DFT results

r2SCAN+rVV10 gives AgRa6S5 (P2_1/m, no. 11) a total spin moment per formula unit of 0.00 μB.